DFT results

GdIr9Ge2 (I41/amd) by PBE+U -> volume of the conventional unit cell (Z = 4) 775.7 Å³, volume per atom 16.16 Å³
Ti3In5 (Pmmm) by DFT-r2SCAN -> unit cell volume (Z = 1) 160.6 Å³, volume per atom 20.07 Å³
Pd2In2Sn (P-3m1) by GAM -> cell volume 109.0 Å³, number of formula units Z 1, volume per atom 21.80 Å³
Ba8O7 (Fm-3m) by optB86b-vdW -> cell volume V (Z = 4) 1349 Å³, volume per atom 22.49 Å³
hexagonal GeSb4Te7 (P-3m1) by vdW-DF-cx -> volume of the unit cell 374.9 Å³, number of atoms in the cell 12, volume per atom 31.24 Å³
NbON (Pca2_1) by DFT-r2SCAN -> unit cell volume (Z = 4) 125.8 Å³
Ca2RhSi (P4/nmm) by DFT-r2SCAN -> conventional cell volume (8 atoms) 250.2 Å³
δ′-Ti2N by PET-OMat-S (machine-learned potential) -> cell volume (Z = 4) 153.3 Å³, volume per atom 12.78 Å³
La2CoNiO6 (R-3) by DFT-PBEsol (remark: doubtful) -> unit cell volume (hexagonal axes, 30 atoms) 329.4 Å³
SrSnP2O8 (P-3) by DFT-PBEsol -> volume of the conventional unit cell (Z = 1) 152.8 Å³
NiGeAs (F-43m) by DFT-PBE -> cell volume (12 atoms) 199.9 Å³
TiZrW2C4 (P2/m) by DFT-HSE06 -> cell volume V (8 atoms) 85.58 Å³
SrGa2O(BO3)2 (Cm) by DFT-r2SCAN -> conventional cell volume 364.8 Å³, number of formula units Z 2
TiO2 (Fd-3m) by PET-OMat-S+D3(BJ) (machine-learned potential) -> cell volume V 590.8 Å³, number of formula units Z 8
ZrIrNi (P2_1/m) by PET-OMat-S (machine-learned potential) -> volume of the unit cell 96.46 Å³, number of atoms in the cell 6
ScCu2Co (P4/mmm) by DFT (LDA) -> cell volume 49.15 Å³, number of formula units Z 1